Simulation summary

We ran PBEsol on Ge5SiN8 (R-3m) (remark: doubtful) and found that its c-axis lattice thermal conductivity at 300 K is 49.06 W/m·K.